{"formula": "Cs2BeBr4", "sg": "Pnma", "xc": "r2SCAN+rVV10", "beryllium electric field gradient (Vzz) [×10²¹ V/m²]": 0.022, "EFG asymmetry (Be)": 0.82, "magnitude of the Be quadrupole coupling constant [MHz]": 0.028, "max. NQR freq. (Be) [MHz]": 0.015}
{"formula": "strontium gold silicide (SrAu2Si2)", "sg": "I4/mmm", "xc": "DFT (r2SCAN)", "strontium electric field gradient (Vzz) [×10²¹ V/m²]": -0.19, "EFG asymmetry (Sr)": 0.00, "magnitude of the Sr quadrupole coupling constant [MHz]": 1.43, "max. NQR freq. (Sr) [MHz]": 0.239, "EFG asymmetry (Si)": 0.00}